[DFT (r2SCAN)] Sc2TiZn [P4/mmm]: ħω_p = 2.41 eV, Fermi-surface rms average of v_F = 2.72 ×10⁵ m/s, ρλ = 25.1 ×10⁻¹⁶ Ω m², lowest plasma frequency ω_p = 1.65 eV, largest principal plasma frequency = 2.71 eV, resistivity–mean free path product along the best axis = 20.8 ×10⁻¹⁶ Ω m²